Ca₃SiO (Imma), electron transport | HSE06 + SOC | 600 K Seebeck coefficient when doped to 1e+18 carriers per cubic centimeter -451 μV K⁻¹ | 600 K Seebeck coefficient when doped to 1e+19 carriers per cubic centimeter -265 μV K⁻¹ | 600 K Seebeck coefficient when doped to 1e+20 carriers per cubic centimeter -109 μV K⁻¹
BN (P6₃/mmc), electron transport | HSE06 + SOC | 600 K Seebeck coefficient when doped to 1e+18 carriers per cubic centimeter -645 μV K⁻¹ | 600 K Seebeck coefficient when doped to 1e+19 carriers per cubic centimeter -447 μV K⁻¹ | 600 K Seebeck coefficient when doped to 1e+20 carriers per cubic centimeter -254 μV K⁻¹ | 600 K Seebeck coefficient when doped to 1e+21 carriers per cubic centimeter -94 μV K⁻¹
YCu₂ScO₄ (P-3m1), electron transport | HSE06 + SOC | 600 K Seebeck coefficient when doped to 1e+18 carriers per cubic centimeter -670 μV K⁻¹ | 600 K Seebeck coefficient when doped to 1e+19 carriers per cubic centimeter -472 μV K⁻¹ | 600 K Seebeck coefficient when doped to 1e+20 carriers per cubic centimeter -277 μV K⁻¹ | 600 K Seebeck coefficient when doped to 1e+21 carriers per cubic centimeter -105 μV K⁻¹
RbAuCl₄ (C2/c), electron transport | r2SCAN + SOC (remark: The electrons are so heavy that they may hop rather than move in bands, which the calculation assumes) | 600 K Seebeck coefficient when doped to 1e+18 carriers per cubic centimeter -800 μV K⁻¹ | 600 K Seebeck coefficient when doped to 1e+19 carriers per cubic centimeter -602 μV K⁻¹ | 600 K Seebeck coefficient when doped to 1e+20 carriers per cubic centimeter -403 μV K⁻¹ | 600 K Seebeck coefficient when doped to 1e+21 carriers per cubic centimeter -199 μV K⁻¹
ordered In₀.₅Al₀.₅N (Pmc2₁), electron transport | r2SCAN + SOC | 600 K Seebeck coefficient when doped to 1e+18 carriers per cubic centimeter -381 μV K⁻¹ | 600 K Seebeck coefficient when doped to 1e+19 carriers per cubic centimeter -194 μV K⁻¹ | 600 K Seebeck coefficient when doped to 1e+20 carriers per cubic centimeter -63 μV K⁻¹
ordered Na₀.₅Li₁.₅Si₃ (Pnma), electron transport | HSE06 + SOC | 600 K Seebeck coefficient when doped to 1e+18 carriers per cubic centimeter -201 μV K⁻¹ | 600 K Seebeck coefficient when doped to 1e+19 carriers per cubic centimeter -447 μV K⁻¹ | 600 K Seebeck coefficient when doped to 1e+20 carriers per cubic centimeter -266 μV K⁻¹ | 600 K Seebeck coefficient when doped to 1e+21 carriers per cubic centimeter -85 μV K⁻¹
Hg(NO3)I (Pnma), electrons | r2SCAN + SOC | 600 K Seebeck coefficient when doped to 1e+18 carriers per cubic centimeter -668 μV K⁻¹ | 600 K Seebeck coefficient when doped to 1e+19 carriers per cubic centimeter -470 μV K⁻¹ | 600 K Seebeck coefficient when doped to 1e+20 carriers per cubic centimeter -275 μV K⁻¹ | 600 K Seebeck coefficient when doped to 1e+21 carriers per cubic centimeter -96 μV K⁻¹
Ba3Hf2O7 (I4/mmm), holes | HSE06 + SOC | 600 K Seebeck coefficient when doped to 1e+18 carriers per cubic centimeter 824 μV K⁻¹ | 600 K Seebeck coefficient when doped to 1e+19 carriers per cubic centimeter 625 μV K⁻¹ | 600 K Seebeck coefficient when doped to 1e+20 carriers per cubic centimeter 427 μV K⁻¹ | 600 K Seebeck coefficient when doped to 1e+21 carriers per cubic centimeter 231 μV K⁻¹
Ba2RuH6 (Fm-3m), holes | HSE06 + SOC (remark: The holes are so heavy that they may hop rather than move in bands, which the calculation assumes) | 600 K Seebeck coefficient when doped to 1e+18 carriers per cubic centimeter 837 μV K⁻¹ | 600 K Seebeck coefficient when doped to 1e+19 carriers per cubic centimeter 638 μV K⁻¹ | 600 K Seebeck coefficient when doped to 1e+20 carriers per cubic centimeter 441 μV K⁻¹ | 600 K Seebeck coefficient when doped to 1e+21 carriers per cubic centimeter 249 μV K⁻¹
MgZnO2 (I-42d), holes | r2SCAN + SOC | 600 K Seebeck coefficient when doped to 1e+18 carriers per cubic centimeter 830 μV K⁻¹ | 600 K Seebeck coefficient when doped to 1e+19 carriers per cubic centimeter 632 μV K⁻¹ | 600 K Seebeck coefficient when doped to 1e+20 carriers per cubic centimeter 434 μV K⁻¹ | 600 K Seebeck coefficient when doped to 1e+21 carriers per cubic centimeter 244 μV K⁻¹
LaPtSbO₆ (P312), electron transport | r2SCAN + SOC | 600 K Seebeck coefficient when doped to 1e+18 carriers per cubic centimeter -781 μV K⁻¹ | 600 K Seebeck coefficient when doped to 1e+19 carriers per cubic centimeter -582 μV K⁻¹ | 600 K Seebeck coefficient when doped to 1e+20 carriers per cubic centimeter -386 μV K⁻¹ | 600 K Seebeck coefficient when doped to 1e+21 carriers per cubic centimeter -198 μV K⁻¹
CdAlAsSe (R3m), holes | HSE06 + SOC | 600 K Seebeck coefficient when doped to 1e+18 carriers per cubic centimeter 558 μV K⁻¹ | 600 K Seebeck coefficient when doped to 1e+19 carriers per cubic centimeter 365 μV K⁻¹ | 600 K Seebeck coefficient when doped to 1e+20 carriers per cubic centimeter 201 μV K⁻¹ | 600 K Seebeck coefficient when doped to 1e+21 carriers per cubic centimeter 84 μV K⁻¹
MgCdTe2 (P3m1), electrons | HSE06 + SOC | 600 K Seebeck coefficient when doped to 1e+18 carriers per cubic centimeter -338 μV K⁻¹ | 600 K Seebeck coefficient when doped to 1e+19 carriers per cubic centimeter -157 μV K⁻¹ | 600 K Seebeck coefficient when doped to 1e+20 carriers per cubic centimeter -48 μV K⁻¹
In₂Se₃ (Cc), holes | r2SCAN + SOC (remark: The undoped crystal's own electrons and holes change the coefficient by 10 μV/K or more up to 10¹⁸ per cm³ at 900 K, and the second set's often at heavier doping and lower temperature too. Those values hang on the gap, and on giving electrons and holes the same relaxation time. r2SCAN usually makes a gap too narrow. HSE06 gives these bands a gap of 1.43 eV) | 600 K Seebeck coefficient when doped to 1e+18 carriers per cubic centimeter 625 μV K⁻¹ | 600 K Seebeck coefficient when doped to 1e+19 carriers per cubic centimeter 428 μV K⁻¹ | 600 K Seebeck coefficient when doped to 1e+20 carriers per cubic centimeter 242 μV K⁻¹ | 600 K Seebeck coefficient when doped to 1e+21 carriers per cubic centimeter 96 μV K⁻¹
Sb₂Se₃ (P2₁/m), electron transport | r2SCAN + SOC (remark: The undoped crystal's own electrons and holes change the coefficient by 10 μV/K or more up to 10¹⁹ per cm³ at 600 K and up to 10¹⁹ at 900 K, and the second set's often at heavier doping and lower temperature too. Those values, of which some even have their sign reversed, hang on the gap, and on giving electrons and holes the same relaxation time. r2SCAN usually makes a gap too narrow. HSE06 gives these bands a gap of 0.42 eV) | 600 K Seebeck coefficient when doped to 1e+19 carriers per cubic centimeter -230 μV K⁻¹ | 600 K Seebeck coefficient when doped to 1e+20 carriers per cubic centimeter -145 μV K⁻¹ | 600 K Seebeck coefficient when doped to 1e+21 carriers per cubic centimeter -70 μV K⁻¹
Ag₂TiO₃ (C2/c), holes | r2SCAN + SOC | 600 K Seebeck coefficient when doped to 1e+18 carriers per cubic centimeter 788 μV K⁻¹ | 600 K Seebeck coefficient when doped to 1e+19 carriers per cubic centimeter 590 μV K⁻¹ | 600 K Seebeck coefficient when doped to 1e+20 carriers per cubic centimeter 392 μV K⁻¹ | 600 K Seebeck coefficient when doped to 1e+21 carriers per cubic centimeter 198 μV K⁻¹
Ag₂CdSnTe₄ (I-42m), holes | HSE06 + SOC | 600 K Seebeck coefficient when doped to 1e+18 carriers per cubic centimeter 401 μV K⁻¹ | 600 K Seebeck coefficient when doped to 1e+19 carriers per cubic centimeter 332 μV K⁻¹ | 600 K Seebeck coefficient when doped to 1e+20 carriers per cubic centimeter 163 μV K⁻¹ | 600 K Seebeck coefficient when doped to 1e+21 carriers per cubic centimeter 59 μV K⁻¹
CsCdAuS₂ (Cmme), electron transport | HSE06 + SOC | 600 K Seebeck coefficient when doped to 1e+18 carriers per cubic centimeter -553 μV K⁻¹ | 600 K Seebeck coefficient when doped to 1e+19 carriers per cubic centimeter -356 μV K⁻¹ | 600 K Seebeck coefficient when doped to 1e+20 carriers per cubic centimeter -174 μV K⁻¹ | 600 K Seebeck coefficient when doped to 1e+21 carriers per cubic centimeter -51 μV K⁻¹
RbZnBP₂O₈ (P-1), electron transport | r2SCAN + SOC | 600 K Seebeck coefficient when doped to 1e+18 carriers per cubic centimeter -510 μV K⁻¹ | 600 K Seebeck coefficient when doped to 1e+19 carriers per cubic centimeter -314 μV K⁻¹ | 600 K Seebeck coefficient when doped to 1e+20 carriers per cubic centimeter -136 μV K⁻¹
huntite-type TmAl₃(BO₃)₄, electron transport | r2SCAN + SOC | 600 K Seebeck coefficient when doped to 1e+18 carriers per cubic centimeter -759 μV K⁻¹ | 600 K Seebeck coefficient when doped to 1e+19 carriers per cubic centimeter -560 μV K⁻¹ | 600 K Seebeck coefficient when doped to 1e+20 carriers per cubic centimeter -362 μV K⁻¹ | 600 K Seebeck coefficient when doped to 1e+21 carriers per cubic centimeter -164 μV K⁻¹
CaGeF₆ (Fm-3m), electron transport | HSE06 + SOC | 600 K Seebeck coefficient when doped to 1e+18 carriers per cubic centimeter -527 μV K⁻¹ | 600 K Seebeck coefficient when doped to 1e+19 carriers per cubic centimeter -330 μV K⁻¹ | 600 K Seebeck coefficient when doped to 1e+20 carriers per cubic centimeter -149 μV K⁻¹ | 600 K Seebeck coefficient when doped to 1e+21 carriers per cubic centimeter -40 μV K⁻¹
Ti₃Ni₄Bi₂Sb₂ (I-42m), holes | r2SCAN + SOC (remark: The undoped crystal's own electrons and holes change the coefficient by 10 μV/K or more up to 10¹⁹ per cm³ at 600 K and up to 10²⁰ at 900 K, and the second set's often at heavier doping and lower temperature too. Those values, of which some even have their sign reversed, hang on the gap, and on giving electrons and holes the same relaxation time. HSE06 gives these bands a gap of 0.63 eV) | 600 K Seebeck coefficient when doped to 1e+18 carriers per cubic centimeter 276 μV K⁻¹ | 600 K Seebeck coefficient when doped to 1e+19 carriers per cubic centimeter 439 μV K⁻¹ | 600 K Seebeck coefficient when doped to 1e+20 carriers per cubic centimeter 256 μV K⁻¹ | 600 K Seebeck coefficient when doped to 1e+21 carriers per cubic centimeter 107 μV K⁻¹
tetragonal ADA (NH₆AsO₄), electron transport | r2SCAN + SOC | 600 K Seebeck coefficient when doped to 1e+18 carriers per cubic centimeter -502 μV K⁻¹ | 600 K Seebeck coefficient when doped to 1e+19 carriers per cubic centimeter -306 μV K⁻¹ | 600 K Seebeck coefficient when doped to 1e+20 carriers per cubic centimeter -130 μV K⁻¹
Ca₆Ge₂O (Fm-3m), electron transport | r2SCAN + SOC (remark: The undoped crystal's own electrons and holes change the coefficient by 10 μV/K or more up to 10¹⁸ per cm³ at 600 K and up to 10¹⁹ at 900 K, and the second set's often at heavier doping and lower temperature too. Those values hang on the gap, and on giving electrons and holes the same relaxation time. r2SCAN usually makes a gap too narrow. HSE06 gives these bands a gap of 0.79 eV) | 600 K Seebeck coefficient when doped to 1e+18 carriers per cubic centimeter -398 μV K⁻¹ | 600 K Seebeck coefficient when doped to 1e+19 carriers per cubic centimeter -272 μV K⁻¹ | 600 K Seebeck coefficient when doped to 1e+20 carriers per cubic centimeter -113 μV K⁻¹ | 600 K Seebeck coefficient when doped to 1e+21 carriers per cubic centimeter -61 μV K⁻¹